{"compound": "Mn₂Fe₄GeSi", "space_group": "P-4m2, No. 115", "method": "r²SCAN", "lightness in the CIE L*a*b* color space": 77, "a*": 0.00, "b* (CIELAB color)": 2, "colour coordinate C* (CIELAB)": 2}